First-principles data

## LaSF (P63/mmc)
DFT-HSE06 results
calculated band-gap energy: 2.9 eV
expt.: LaSF (tetragonal, PbFCl type, P4/nmm): optical gap = 3.0 eV (diffuse reflectance)

## V3MnO (P4/mmm, #123)
PBEsol+DMFT at 600 K with a fixed double counting, paramagnetic results
Eg (DMFT, paramagnetic): 0.0 eV
DMFT local moment μ_loc (instantaneous): 3.39 Bohr magnetons
local magnetic moment at long times in dynamical mean-field theory: 3.10 Bohr magnetons

## AuClF (P-1, #2)
DFT-HSE06 results
calculated band-gap energy: 2.1 eV

## SrTiRhP2 (I-4m2, #119)
DFT-r2SCAN results
Drude plasma frequency: 2.92 eV
rms Fermi velocity ⟨v_F²⟩^(1/2): 3.96 ×10⁵ m/s
figure of merit ρ0λ: 23.3 ×10⁻¹⁶ Ω m²
minimum plasma frequency: 1.54 eV
ωp,max: 3.40 eV
product of resistivity and electron mean free path along the most favourable axis: 17.3 ×10⁻¹⁶ Ω m²

## SrZnCo2F8 (P2/m, #10)
DFT-HSE06 results
largest absolute integrated magnetization in any Co atomic sphere: 2.65 Bohr magnetons

## Ta2NiP (P21/m, #11), (100) surface, top layer NiP, then 2 Ta
DFT-r2SCAN results
outward displacement of the outermost Ni atoms relative to the slab centre: -0.14 Å
outward displacement of the outermost P atoms relative to the slab centre: -0.04 Å

## KMo2S4 (P2)
DFT-r2SCAN results
E(VB) − E(VB−1): 0.01 eV

## CaClI (C2/m, #12), uniaxially strained by +1.5% along [001]
r2SCAN+D3(BJ) results
cell volume per atom: 35 Å³ per atom

## NiPtCuAl (F-43m, #216)
DFT-r2SCAN results
nickel 3d density of states at the Fermi energy per eV per nickel atom: 0.83
platinum 5d density of states at the Fermi energy per eV per platinum atom: 0.33
copper 3d density of states at the Fermi energy per eV per copper atom: 0.11
aluminum 3p density of states at the Fermi energy per eV per aluminum atom: 0.35

## Ca2CoSbO6 (P21/c)
r2SCAN+U results
principal EFG component Vzz at the Ca site: -2.32 ×10²¹ V/m²
asymmetry parameter of the electric field gradient at Ca: 0.12
Ca quadrupolar coupling magnitude: 2.29 MHz
Ca NQR frequency ν_NQR (highest line): 0.490 MHz
principal EFG component Vzz at the Co site: 18.3 ×10²¹ V/m²
asymmetry parameter of the electric field gradient at Co: 0.09

## Ta2Nb2CN (P3m1, #156), (11-20) biaxial strain, ε = -1%
PET-OMat-S (machine-learned potential) results
lowest ω_opt(Γ) (< 0 if imaginary): 54.65 cm⁻¹

## zincochromite (zinc chromite), calculated at 300 K
r2SCAN+U results
phonon thermal conductivity: 47 W/m·K
kL (no isotope scattering): 48 W/m·K
lattice thermal conductivity including grain-boundary scattering (100 nm grains): 17 W/m·K
lattice thermal diffusivity αL: 16 mm²/s
isochoric volumetric heat capacity: 2.91 MJ/(m³ K)
mode-heat-capacity-weighted average anharmonic linewidth as a percentage of frequency: 0.53

## YbBi2O4Br (P4/mmm, #123)
DFT-r2SCAN results
Yb-projected mean phonon frequency: 124 cm⁻¹
Bi-projected mean phonon frequency: 115 cm⁻¹
O-projected mean phonon frequency: 395 cm⁻¹
Br-projected mean phonon frequency: 86 cm⁻¹

## Na3LiMo2O8·6H2O (R3c)
DFT-r2SCAN results
formation energy relative to the convex hull: 1 meV atom⁻¹
cohesion energy: 4.20 eV atom⁻¹
calculated density: 2.50 g cm⁻³

## KAs(001) deposited on Si(111)
r2SCAN+rVV10 with HSE06 band edges results
valence-band offset (KAs minus Si): 0.0313 eV
conduction-band offset (KAs minus Si): 0.261 eV

## Nb6AlTe (Pm-3, #200)
PBEsol+SOC results
phonon cutoff energy: 37 meV